First-principles data

r²SCAN predicts that Ga4CuY (space group Cmcm) has a cell volume V (Z = 4) of 417.8 Å³.

HSE predicts that Al3TaTi2 (space group Cmmm) has a conventional cell volume (Z = 2) of 193.6 Å³ and a volume per atom of 16.14 Å³.